First-principles data

Within LDA, Cu3Zn2Al5 (Cm) is found to have a unit cell volume of 280.2 Å³ and a number of atoms in the cell of 20.
Within r²SCAN+rVV10, LaRuF7 (P212121) is found to have a conventional cell volume of 463.0 Å³ and a number of formula units Z of 4.
Within r2SCAN, Sb2SrZn2 (#164) is found to have a unit cell volume of 136.5 Å³, a number of atoms in the cell of 5 and a volume per atom of 27.30 Å³.
Within r2SCAN, Al3Ga4Y2 (#64) is found to have a conventional cell volume (36 atoms) of 682.9 Å³.